Crystal  Space group  Functional  Result
Cd₂Hg₄Se₅S  P1, no. 1  SOGGA11  volume of the unit cell 379.4 Å³; number of formula units Z 1
Pd₂CuH₃  R3m, no. 160  r2SCAN  unit cell volume (hexagonal axes) 159.5 Å³; number of atoms in the cell 18
SrPd₂GaSi  P4/nmm, no. 129  r2SCAN  cell volume V (10 atoms) 191.6 Å³; volume per atom 19.16 Å³
HfMoNiSi₂  I4̄m2, no. 119  PBEsol  volume of the unit cell 148.0 Å³; number of atoms in the cell 10; volume per atom 14.80 Å³
TbNiAl3  Pnma  PBE  unit cell volume (20 atoms) 352.4 Å³; volume per atom 17.62 Å³
Sc₂Hf₃Ge₄  Pnma, no. 62  r2SCAN  unit cell volume 692.6 Å³; number of formula units Z 4; volume per atom 19.24 Å³
In₅Al₂SbAs₆  Imm2, no. 44  PBEsol  conventional cell volume (Z = 2) 767.0 Å³
MnSnSbO6  C2/c  r2SCAN+U  unit-cell volume (36 atoms) 412.2 Å³